First-principles data

CdI2-type palladium ditelluride was studied in PBEsol + spin-orbit coupling, where its resistivity rise at 300 K equals 0.35 % per K, its resistivity at 77 K equals 4.2 μΩ cm, its resistivity of 8nm wire along best of three axes at 300 K equals 37 μΩ cm, its current weighted mean free path at 300 K equals 7.4 nm, its Drude lifetime at 300 K equals 8.2 fs and its electronic thermal conductivity by Wiedemann Franz at 300 K equals 35 W/(m K). Within r2SCAN, the Ba-Ir-In compound BaIr₂In₉ (P6/mmm) is found to have a resistivity rise at 300 K of 0.34 % per K, a resistivity at 77 K of 7.3 μΩ cm, a resistivity of 8nm wire along best of three axes at 300 K of 55 μΩ cm, a current weighted mean free path at 300 K of 14 nm, a Drude lifetime at 300 K of 18 fs and an electronic thermal conductivity by Wiedemann Franz at 300 K of 22 W/(m K). lanthanum ruthenium arsenide (LaRu₂As₂) (I4/mmm) was studied in r2SCAN, where its resistivity rise at 300 K equals 0.34 % per K, its resistivity at 77 K equals 20 μΩ cm, its resistivity of 8nm wire along best of three axes at 300 K equals 48 μΩ cm, its current weighted mean free path at 300 K equals 1.9 nm, its Drude lifetime at 300 K equals 3.2 fs and its electronic thermal conductivity by Wiedemann Franz at 300 K equals 8.5 W/(m K). MAX-phase Ti₂GeC was studied in r2SCAN, where its resistivity rise at 300 K equals 0.40 % per K, its resistivity at 77 K equals 2.4 μΩ cm, its resistivity of 8nm wire along best of three axes at 300 K equals 28 μΩ cm, its current weighted mean free path at 300 K equals 7.4 nm, its Drude lifetime at 300 K equals 12 fs and its electronic thermal conductivity by Wiedemann Franz at 300 K equals 39 W/(m K). the Ho-Rh-In compound HoRhIn₅ (P4/mmm) was studied in r2SCAN, where its resistivity rise at 300 K equals 0.35 % per K, its resistivity at 77 K equals 2.8 μΩ cm, its resistivity of 8nm wire along best of three axes at 300 K equals 28 μΩ cm, its current weighted mean free path at 300 K equals 13 nm, its Drude lifetime at 300 K equals 14 fs and its electronic thermal conductivity by Wiedemann Franz at 300 K equals 51 W/(m K). Within PBEsol + spin-orbit coupling, Pt5HgP (P4/mmm) is found to have a resistivity rise at 300 K of 0.35 % per K, a resistivity at 77 K of 4.3 μΩ cm, a resistivity of 8nm wire along best of three axes at 300 K of 40 μΩ cm, a current weighted mean free path at 300 K of 9.7 nm, a Drude lifetime at 300 K of 16 fs and an electronic thermal conductivity by Wiedemann Franz at 300 K of 34 W/(m K). niobium boride (Nb₃B₄) (Immm) was studied in r2SCAN, where its resistivity rise at 300 K equals 0.46 % per K, its resistivity at 77 K equals 0.66 μΩ cm, its resistivity of 8nm wire along best of three axes at 300 K equals 19 μΩ cm, its current weighted mean free path at 300 K equals 11 nm, its Drude lifetime at 300 K equals 15 fs and its electronic thermal conductivity by Wiedemann Franz at 300 K equals 74 W/(m K). the Rh-Ga compound Rh₅Ga₆ (Immm) was studied in r2SCAN, where its resistivity rise at 300 K equals 0.36 % per K, its resistivity at 77 K equals 3.1 μΩ cm, its resistivity of 8nm wire along best of three axes at 300 K equals 21 μΩ cm, its current weighted mean free path at 300 K equals 11 nm, its Drude lifetime at 300 K equals 15 fs and its electronic thermal conductivity by Wiedemann Franz at 300 K equals 40 W/(m K). Within PBEsol + spin-orbit coupling, the Hf-Rh-Au compound Hf₂RhAu₃ (P4mm) is found to have a resistivity rise at 300 K of 0.34 % per K, a resistivity at 77 K of 10 μΩ cm, a resistivity of 8nm wire along best of three axes at 300 K of 47 μΩ cm, a current weighted mean free path at 300 K of 5.1 nm, a Drude lifetime at 300 K of 9.8 fs and an electronic thermal conductivity by Wiedemann Franz at 300 K of 15 W/(m K). Within r2SCAN, Ni3Ge4 (C2/m) is found to have a resistivity rise at 300 K of 0.36 % per K, a resistivity at 77 K of 3.7 μΩ cm, a resistivity of 8nm wire along best of three axes at 300 K of 26 μΩ cm, a current weighted mean free path at 300 K of 6.3 nm, a Drude lifetime at 300 K of 10 fs and an electronic thermal conductivity by Wiedemann Franz at 300 K of 32 W/(m K). strontium rhodium boride (Sr₂Rh₅B₄) (Fmmm) was studied in r2SCAN, where its resistivity rise at 300 K equals 0.42 % per K, its resistivity at 77 K equals 4.8 μΩ cm, its resistivity of 8nm wire along best of three axes at 300 K equals 61 μΩ cm, its current weighted mean free path at 300 K equals 6.4 nm, its Drude lifetime at 300 K equals 9.8 fs and its electronic thermal conductivity by Wiedemann Franz at 300 K equals 16 W/(m K). the Tm-Pd-Pb compound Tm₂Pd₂Pb (P4/mbm) was studied in r2SCAN, where its resistivity rise at 300 K equals 0.34 % per K, its resistivity at 77 K equals 5.4 μΩ cm, its resistivity of 8nm wire along best of three axes at 300 K equals 22 μΩ cm, its current weighted mean free path at 300 K equals 6.6 nm, its Drude lifetime at 300 K equals 9.2 fs and its electronic thermal conductivity by Wiedemann Franz at 300 K equals 30 W/(m K). Ga₃RuScY₂Ge₂ (Amm2) was studied in r2SCAN, where its resistivity rise at 300 K equals 0.36 % per K, its resistivity at 77 K equals 10 μΩ cm, its resistivity of 8nm wire along best of three axes at 300 K equals 78 μΩ cm, its current weighted mean free path at 300 K equals 6.6 nm, its Drude lifetime at 300 K equals 18 fs and its electronic thermal conductivity by Wiedemann Franz at 300 K equals 10 W/(m K). Within PBEsol + spin-orbit coupling, ordered W₀.₂₅Mo₀.₇₅ (R3̄m) is found to have a resistivity rise at 300 K of 0.38 % per K, a resistivity at 77 K of 0.63 μΩ cm, a resistivity of 8nm wire along best of three axes at 300 K of 11 μΩ cm, a current weighted mean free path at 300 K of 14 nm, a Drude lifetime at 300 K of 13 fs and an electronic thermal conductivity by Wiedemann Franz at 300 K of 130 W/(m K). palladium tin silicide (Pd₅SnSi) (P4/mmm) was studied in PBEsol + spin-orbit coupling, where its resistivity rise at 300 K equals 0.36 % per K, its resistivity at 77 K equals 2.4 μΩ cm, its resistivity of 8nm wire along best of three axes at 300 K equals 47 μΩ cm, its current weighted mean free path at 300 K equals 26 nm, its Drude lifetime at 300 K equals 35 fs and its electronic thermal conductivity by Wiedemann Franz at 300 K equals 57 W/(m K). Within r2SCAN, tungsten silicide (WSi) (P4/nmm) is found to have a resistivity rise at 300 K of 0.39 % per K, a resistivity at 77 K of 1.7 μΩ cm, a resistivity of 8nm wire along best of three axes at 300 K of 43 μΩ cm, a current weighted mean free path at 300 K of 18 nm, a Drude lifetime at 300 K of 28 fs and an electronic thermal conductivity by Wiedemann Franz at 300 K of 48 W/(m K).